Simulation summary

Formula  Symmetry  System  Method  Remark  Result
monoclinic CuO4Pt2Zn  P2/m, #10  temperature: 300  Boltzmann equation in PET-MAD, on a structure that the potential relaxed and DFT didn't  -  mean phonon thermal conductivity κph at 300 K from the Peierls-Boltzmann equation with a learned interatomic potential 13.81 W/(m·K); maximum directional lattice thermal conductivity κ_lat at T = 300 K (BTE with MLIP force constants) 15.95 W/(m·K); κL along the lowest-κ direction at 300 K (MLIP, BTE) 10.14 W/(m·K); lattice thermal conductivity anisotropy ratio κ_max/κ_min at 300 K (BTE, machine-learned potential) 1.57; MLIP-BTE average κ_lat at 300 K with no isotope scattering 14.00 W/(m·K); mean relative phonon linewidth at 300 K (BTE, machine-learning potential) 1.77 %
trigonal lithium hexathiohypodiphosphate  P-3m1, #164  Se_S, site 6i at 0.23 0.77 0.24  r²SCAN with HSE06 band edges  further charges may be stable  0–0 transition energy for electron capture starting from charge state +1 3.42 eV; relaxation energy for electron capture in charge state +1 0.53 eV; average phonon energy for electron capture in charge state +1 47 meV; Huang–Rhys factor S (lower bound, electron capture, q = +1) 11.3; classical activation energy for non-radiative electron capture by a centre of charge +1 3.92 eV; peak photon energy emitted if electron capture by the +1 charge state is radiative 2.89 eV
hexagonal N4NbTa2V  P-6m2, #187  (11-20) facet, 7.2 Å film  r2SCAN  doubtful: differences from other cells or methods may come from unequal k-meshes, smearings or other settings  maximum site-projected spin moment 1.211 μB
tetragonal Cl2F2PbTl2  I4/mmm, #139  -  r²SCAN + SOC  -  r2SCAN band gap with spin-orbit coupling 2.55 eV
tetragonal InNi9Sn2  P4/mmm, #123  -  MACE-MPA-0 (machine-learned potential)  -  ΔEf -0.1 eV/atom
rhombohedral Ba3Er4O9  R32, #155  -  r2SCAN  4f levels left out  rate of change of the band gap with pressure 26.9 meV/GPa; calculated ∂Eg/∂(ln V) -3.14 eV; calculated aV (lowest direct gap) -3.14 eV; K 117 GPa
RbPdI2Br6  P1  -  r²SCAN+rVV10  -  ⟨V_Bader⟩(Rb) 29.9 Å³; ⟨V_Bader⟩(Pd) 15.5 Å³; ⟨V_Bader⟩(I) 44.0 Å³; ⟨V_Bader⟩(Br) 34.9 Å³
Hf3Cu4Sn2  P-62m  -  r2SCAN  -  real dielectric function ε1(633 nm) 5.7; imaginary part of the dielectric constant at a wavelength of 633 nm 25